Simulation summary

Crystal & Symmetry & Method & Remark & Result \\
\hline
scandium magnesium nitride Sc$_2$Mg$_{12}$N$_3$ & #156 & r²SCAN & - & volume of the conventional unit cell (17 atoms) 318.1 Å³ \\
TlAu3Se2 & P-3m1 & HSEsol & - & conventional cell volume (Z = 1) 160.0 Å³ \\
Hf$_3$Pt intermetallic & #223 & r²SCAN & - & conventional cell volume (8 atoms) 155.6 Å³; volume per atom 19.46 Å³ \\
CsCl-type MgY & - & r²SCAN & - & cell volume V (Z = 1) 55.52 Å³ \\
SrAuBi intermetallic & #160 & r²SCAN & - & cell volume (hexagonal axes, 18 atoms) 557.6 Å³ \\
Hg$_2$Mg$_2$SSe$_2$Te & #6 & GGA-PBE & - & cell volume 234.3 Å³; number of formula units Z 1 \\
sodium barium lead oxide Na$_2$BaPbO$_4$ & #121 & r²SCAN & - & volume of the unit cell 265.0 Å³; number of atoms in the cell 16; volume per atom 16.56 Å³ \\
GeN$_4$Si$_2$Sn & #82 & optB86b-vdW & - & unit cell volume 203.7 Å³; number of formula units Z 2; volume per atom 12.73 Å³ \\
n-decane (C$_{10}$H$_{22}$) & - & rVV10 & doubtful & cell volume (32 atoms) 232.3 Å³ \\
Fe$_2$Ni intermetallic & #164 & DFT-LDA & doubtful & unit cell volume 29.33 Å³; number of formula units Z 1 \\
Fe$_2$CoNi intermetallic & #10 & EAM (force field) & - & cell volume V 45.04 Å³; number of atoms in the cell 4; volume per atom 11.26 Å³ \\
palladium silicide Pd$_3$Si$_4$ & #12 & MACE-MPA-0 (machine-learned potential) & - & cell volume V 224.6 Å³; number of atoms in the cell 14 \\
Ge$_4$SiTe$_6$ & #9 & r2SCAN+rVV10 & - & cell volume V (Z = 4) 1383 Å³ \\
gallium sulfide Ga$_6$S$_7$ & #156 & GGA-PBEsol & - & volume of the unit cell 279.4 Å³; number of atoms in the cell 13 \\
hafnon (hafnium silicate) & - & SevenNet-0+D3(BJ) (machine-learned potential) & - & volume of the unit cell (24 atoms) 259.7 Å³ \\
Ba$_3$O$_5$P$_2$U$_2$ & #139 & r²SCAN & - & unit-cell volume (24 atoms) 508.1 Å³ \\